Q: What does r2SCAN+rVV10 give for BC35N2 (Cm)?
A: The unit cell volume is 656.6 Å³ and the number of atoms in the cell is 76.

Task: estimate the r2SCAN meta-GGA result for orthorhombic CaLuB₃O₇ (Cmm2).
Answer: unit cell volume (48 atoms) 437.3 Å³ and volume per atom 9.110 Å³